{"compound": "rhombohedral LaOF", "space_group": "R-3m", "method": "r2SCAN meta-GGA", "electron Fröhlich parameter α_e": 5.33, "conduction-band polaron binding energy [meV]": 340, "hole–LO-phonon Fröhlich coupling α_h": 6.15, "mean polar LO phonon energy [meV]": 59}
{"compound": "barium magnesium tin telluride (BaMgSnTe3)", "space_group": "P21/m", "method": "r²SCAN+rVV10 and r²SCAN", "electron Fröhlich parameter α_e": 1.84, "conduction-band polaron binding energy [meV]": 32, "electron polaron effective mass [m_e]": 0.89, "mean polar LO phonon energy [meV]": 17}
{"compound": "cadmium sulphide", "space_group": "P63mc", "method": "r²SCAN+rVV10 and r²SCAN", "electron Fröhlich parameter α_e": 0.530, "conduction-band polaron binding energy [meV]": 20, "electron polaron effective mass [m_e]": 0.17, "hole–LO-phonon Fröhlich coupling α_h": 1.29, "polaronic binding energy of a hole [meV]": 48, "h⁺ polaron eff. mass [m_e]": 1.4}
{"compound": "coesite (silicon dioxide)", "space_group": "C2/c", "method": "r2SCAN meta-GGA", "electron Fröhlich parameter α_e": 1.61, "conduction-band polaron binding energy [meV]": 169, "electron polaron effective mass [m_e]": 0.65, "hole–LO-phonon Fröhlich coupling α_h": 4.56, "polaronic binding energy of a hole [meV]": 503, "mean polar LO phonon energy [meV]": 103}
{"compound": "demartinite (potassium fluorosilicate)", "method": "r2SCAN meta-GGA", "electron Fröhlich parameter α_e": 4.99, "conduction-band polaron binding energy [meV]": 213, "electron polaron effective mass [m_e]": 2.1, "hole–LO-phonon Fröhlich coupling α_h": 20.8, "mean polar LO phonon energy [meV]": 40}
{"compound": "thallium zinc phosphate", "space_group": "P21", "method": "r2SCAN meta-GGA", "electron Fröhlich parameter α_e": 4.32, "conduction-band polaron binding energy [meV]": 149, "electron polaron effective mass [m_e]": 2.0, "hole–LO-phonon Fröhlich coupling α_h": 12.5, "mean polar LO phonon energy [meV]": 32}
{"compound": "Ba3Si6O9N4", "space_group": "P3", "method": "r2SCAN meta-GGA", "electron Fröhlich parameter α_e": 2.41, "conduction-band polaron binding energy [meV]": 131, "electron polaron effective mass [m_e]": 0.72, "hole–LO-phonon Fröhlich coupling α_h": 8.98, "mean polar LO phonon energy [meV]": 53}
{"compound": "Ag3AsSe4", "space_group": "Pmn21", "method": "r²SCAN+rVV10 and r²SCAN", "electron Fröhlich parameter α_e": 0.206, "conduction-band polaron binding energy [meV]": 3.2, "electron polaron effective mass [m_e]": 0.14, "hole–LO-phonon Fröhlich coupling α_h": 0.605, "polaronic binding energy of a hole [meV]": 9.3, "h⁺ polaron eff. mass [m_e]": 1.1}